We ran GGA-PBEsol on chalcopyrite BeSiN2 and found that its unit cell volume is 133.4 Å³ and its number of formula units Z is 4. When Cd2HgTe3 (Pm) is calculated with PET-OMAD-S (machine-learned potential), the unit cell volume is 412.6 Å³ and the number of atoms in the cell is 12. When Hg5ZnS5Te (Cm) is calculated with PET-OMat-S (machine-learned potential), the volume of the unit cell (Z = 2) is 719.8 Å³. We ran r2SCAN-L on Nb2GaC (R-3m) and found that its unit cell volume (hexagonal axes, 12 atoms) is 176.0 Å³ and its volume per atom is 14.67 Å³. When RbLaSi4 (C222_1) is calculated with DFT-LDA, the unit cell volume is 544.4 Å³, the number of atoms in the cell is 24 and the volume per atom is 22.69 Å³. We ran DFT-LDA on alpha-CsCl (Pm-3m) and found that its unit cell volume is 62.28 Å³, its number of atoms in the cell is 2 and its volume per atom is 31.14 Å³. When BaNiF6 (R-3) is calculated with PBEsol+U, the unit cell volume (hexagonal axes) is 332.6 Å³ and the number of formula units Z is 3. When Sn2CSi5 (Cmm2) is calculated with PET-OMAD-S (machine-learned potential), the cell volume is 323.0 Å³ and the number of formula units Z is 2.